1. C₄H₁₂Br₄Se₂Te [P2₁/c]: r²SCAN+rVV10 elastic constant C46 0.7 GPa
2. Bi₂LuO₄I [P4/mmm]: r2SCAN elastic constant C11 171 GPa, elastic constant C12 86.5 GPa, elastic constant C13 34.2 GPa, elastic constant C33 87.5 GPa, elastic constant C44 28.8 GPa, elastic constant C66 86.3 GPa
3. GaPt₂ [Fm-3m]: r2SCAN elastic constant C11 274 GPa, elastic constant C12 151 GPa, elastic constant C44 44.2 GPa
4. AuAg₃Sr₄ [Pmm2]: r2SCAN elastic constant C44 20.6 GPa, elastic constant C55 16.2 GPa, elastic constant C66 18.2 GPa
5. ordered BeTe₀.₆Se₀.₄ [I-4m2]: r2SCAN elastic constant C11 137 GPa, elastic constant C12 20.1 GPa, elastic constant C13 43.4 GPa, elastic constant C33 110 GPa, elastic constant C44 57.5 GPa, elastic constant C66 35.5 GPa
6. InNi₂Y₆ [Immm]: r2SCAN elastic constant C44 25.5 GPa, elastic constant C55 23.5 GPa, elastic constant C66 27.4 GPa
7. Y6SbSe5 [C2/m]: r²SCAN+rVV10 elastic constant C46 32.6 GPa
8. Al₆Zr₂Y [P6/mmm]: r2SCAN elastic constant C11 214 GPa, elastic constant C12 56.2 GPa, elastic constant C13 60.7 GPa, elastic constant C33 146 GPa, elastic constant C44 89.8 GPa
9. NiY₂Ge [P2₁/m]: r2SCAN elastic constant C11 137 GPa, elastic constant C12 55.7 GPa, elastic constant C13 45.5 GPa, elastic constant C22 137 GPa, elastic constant C23 75.0 GPa, elastic constant C33 129 GPa
10. CuNiLaGe₂ [P4/nmm]: r2SCAN elastic constant C11 199 GPa, elastic constant C12 49.5 GPa, elastic constant C13 84.5 GPa, elastic constant C33 172 GPa, elastic constant C44 74.7 GPa, elastic constant C66 46.2 GPa
11. In₂AuLa₂ [C2/m]: r2SCAN elastic constant C11 89.5 GPa, elastic constant C12 45.7 GPa, elastic constant C13 35.3 GPa, elastic constant C22 103 GPa, elastic constant C23 51.4 GPa, elastic constant C33 92.4 GPa
12. NiScSi₂ [Cmcm]: r2SCAN elastic constant C44 81.0 GPa, elastic constant C55 81.4 GPa, elastic constant C66 61.7 GPa